Cs2AgGaBr6 in R-3m by r²SCAN+rVV10 => conventional cell volume (hexagonal axes, Z = 6) 1907 Å³
trigonal VPt₂Se₅Te in P3m1 by r²SCAN+rVV10 => conventional cell volume 197.2 Å³, number of formula units Z 1